Calculated properties

r2SCAN run on SrxBa1−xTiO3 (x = 0.381) (#221), chemically disordered alloy (remark: The cell didn't keep the structure that is given, since the atoms of one kind of site moved 0.11 Å together, so its values are those of a distorted form) finished: volume = 13 Å³/atom
r2SCAN run on Sc2ON (#15) finished: interband ε2 (3 eV) = 0.59, interband ε2 (5 eV) = 2.8
r2SCAN shifted to the HSE06 gap + SOC run on CsBiZn2Cl8 (#148) finished: refractive index at long wavelengths = 1.90, electronic permittivity = 3.62, refractive index at 589 nm = 1.97, birefringence at long wavelengths = 0.013, birefringence at 589 nm = 0.016, Abbe number = 17
r2SCAN run on NiIr (R-3m) finished: formation energy = 0.1 eV/atom
r2SCAN+U shifted to the HSE06 gap run on Li3In3CrCl8 (#12) finished: refractive index at long wavelengths = 2.00, electronic permittivity = 4.01, refractive index at 589 nm = 2.11, birefringence at long wavelengths = 0.035, birefringence at 589 nm = 0.031, onset of direct absorption at 1 per μm = 2.33 eV
PET-MAD, harmonic, on a structure that the potential relaxed and DFT didn't run on CuWO3 (#99) finished: lowest optical phonon at Γ (negative if imaginary) by a learned potential = -124 cm⁻¹, highest phonon at Γ without the LO shift by a learned potential = 1045 cm⁻¹, lowest phonon among the waves that double the cell (negative if imaginary) by a learned potential = -124 cm⁻¹, most imaginary phonon (negative, or 0 if there is none) by a learned potential = -124 cm⁻¹, top of the phonon spectrum by a learned potential = 1052 cm⁻¹
HSE06+D3 run on silver aluminium telluride (#122) finished: formation energy = -0.4 eV/atom
r2SCAN+rVV10 run on cubic YPt3(111) grown on tetragonal Ta5Si3(101) finished: work of separation = 3.92 J/m², shortest distance across = 2.42 Å, contact potential = 0.08 eV